Calculated properties

Q: What does DFT (PBEsol) give for Ni2NBr [P3m1]?
A: The cell volume V is 55.10 Å³ and the number of formula units Z is 1.